Calculated properties

Fr3LaNb2O8 in P-3m1 by r²SCAN -> quadrupole coupling size (Nb) 2.31 MHz, highest NQR line (Nb) 0.385 MHz
SrB2Se6 in Cmce by r2SCAN+rVV10 -> quadrupole coupling size (B) 0.281 MHz, highest NQR line (B) 0.159 MHz
BaCa2Al2Ge2 in Immm by r²SCAN -> quadrupole coupling size (Ca) 1.00 MHz, highest NQR line (Ca) 0.210 MHz, field gradient Vzz (Al) -0.58 ×10²¹ V/m², field gradient's asymmetry (Al) 0.58, quadrupole coupling size (Al) 2.07 MHz, highest NQR line (Al) 0.588 MHz
Pr4O4(AsO4)Br in P42/m by r²SCAN -> quadrupole coupling size (Br) 70.0 MHz, highest NQR line (Br) 35.1 MHz
BaTi2As2 in I4/mmm by r²SCAN -> quadrupole coupling size (Ti) 26.8 MHz, highest NQR line (Ti) 5.74 MHz, field gradient Vzz (As) 3.61 ×10²¹ V/m², field gradient's asymmetry (As) 0.05, quadrupole coupling size (As) 27.2 MHz, highest NQR line (As) 13.6 MHz
La2VRh3As4 in P-4m2 by r²SCAN -> quadrupole coupling size (V) 0.616 MHz, highest NQR line (V) 0.132 MHz
Sr2Pt4ZnGe3 in P-4m2 by r²SCAN -> quadrupole coupling size (Zn) 9.31 MHz, highest NQR line (Zn) 2.79 MHz
RbNaBeCl4 in P21/m by r2SCAN+rVV10 -> quadrupole coupling size (Na) 1.11 MHz, highest NQR line (Na) 0.602 MHz, field gradient Vzz (Be) -0.052 ×10²¹ V/m², field gradient's asymmetry (Be) 0.27, quadrupole coupling size (Be) 0.066 MHz, highest NQR line (Be) 0.034 MHz
LiBaScCl6 in P-31c by r2SCAN+rVV10 -> quadrupole coupling size (Ba) 15.6 MHz, highest NQR line (Ba) 7.80 MHz, field gradient Vzz (Sc) -0.22 ×10²¹ V/m², field gradient's asymmetry (Sc) 0.00, quadrupole coupling size (Sc) 1.16 MHz, highest NQR line (Sc) 0.248 MHz
LiCuThS3 in Cmcm by r²SCAN -> quadrupole coupling size (Cu) 2.64 MHz, highest NQR line (Cu) 1.37 MHz, field gradient Vzz (Th) 19.6 ×10²¹ V/m², field gradient's asymmetry (Th) 0.59, quadrupole coupling size (Th) 1477 MHz, highest NQR line (Th) 418 MHz
ScTi2Pt2In3 in Amm2 by r²SCAN -> quadrupole coupling size (Ti) 18.2 MHz, highest NQR line (Ti) 3.87 MHz
LaNiIr in C2/m by r²SCAN -> quadrupole coupling size (Ni) 15.9 MHz, highest NQR line (Ni) 9.00 MHz